Computed values

WSe2 in R-3m by optB88-vdW → conventional cell volume (hexagonal axes, Z = 3) 191.6 Å³
Zr2NaN3 in P-3m1 by r2SCAN → conventional cell volume (6 atoms) 77.61 Å³, volume per atom 12.93 Å³
Ga3AsTe3 in Cm by r²SCAN+rVV10 → conventional cell volume (14 atoms) 396.3 Å³, volume per atom 28.31 Å³
Mg3Ca in P63/mmc by PBEsol → conventional cell volume (Z = 2) 210.2 Å³
BaMg2ZnGa in I4mm by HSE06 → conventional cell volume 264.1 Å³, number of formula units Z 2
Mg2Sn5 in Pmmn by r2SCAN → conventional cell volume (Z = 2) 359.5 Å³
GeZnO2 in Cmmm by PBE → conventional cell volume (16 atoms) 247.5 Å³, volume per atom 15.47 Å³
SnSrSb2O8 in C2/m by PBEsol → conventional cell volume 357.7 Å³, number of atoms in the cell 24
Co in Fm-3m by RPBE → conventional cell volume (4 atoms) 44.69 Å³
SnZrSr2O6 in P4/mmm by MACE-MPA-0 (machine-learned potential) → conventional cell volume (Z = 1) 143.2 Å³
CdPd5 in P2/m by OFR2 → conventional cell volume 91.43 Å³, number of formula units Z 1
FeMgF6 in R-3 by r²SCAN+rVV10 → conventional cell volume (hexagonal axes) 275.9 Å³, number of formula units Z 3
GaPd2Y2 in P4/mbm by r2SCAN → conventional cell volume (Z = 2) 209.8 Å³
stannite-type HgCu2GeTe4 by r²SCAN+rVV10 → conventional cell volume (Z = 2) 450.9 Å³
Ga4AuNi in P4/mmm by r2SCAN → conventional cell volume (Z = 1) 100.2 Å³
fluorite-type PtAl2 in Fm-3m by LDA → conventional cell volume (12 atoms) 200.2 Å³
cubic PbCsBr3 in Pm-3m by PET-OMAD-S (machine-learned potential) → conventional cell volume (5 atoms) 202.6 Å³, volume per atom 40.51 Å³
Hf2Zn3Ga in Pmm2 by PBEsol → conventional cell volume 97.48 Å³, number of formula units Z 1
InGaSb2 in P3m1 by LDA → conventional cell volume (4 atoms) 122.8 Å³
ZrSc3N in R3m by r2SCAN → conventional cell volume (hexagonal axes, Z = 6) 573.0 Å³, volume per atom 19.10 Å³
Co3AgCu4 in Cm by PBEsol → conventional cell volume 188.1 Å³, number of formula units Z 2
Nb4GaC2 in P63/mmc by r2SCAN → conventional cell volume (14 atoms) 200.1 Å³
AlCuMg2Te4 in I-42m by HSE06 → conventional cell volume 489.6 Å³, number of formula units Z 2
ZrK2O3 in Cmc21 by r2SCAN → conventional cell volume 428.6 Å³, number of formula units Z 4, volume per atom 17.86 Å³